{"formula": "BaCaCdP2", "sg": "Cmc21", "xc": "PET-MAD-S 1.6 (machine-learned potential)", "unit cell volume (Z = 4) [Å³]": 530.1}
{"formula": "WPt5", "sg": "R32", "xc": "r²SCAN", "unit cell volume (hexagonal axes, 18 atoms) [Å³]": 274.4}
{"formula": "Na2InSbBr6", "sg": "R3", "xc": "MACE-MPA-0 (machine-learned potential)", "unit cell volume (hexagonal axes, Z = 3) [Å³]": 1056, "volume per atom [Å³]": 35.21}
{"formula": "GdIr3", "sg": "R-3m", "xc": "r²SCAN", "unit cell volume (hexagonal axes) [Å³]": 637.6, "number of atoms in the cell": 36}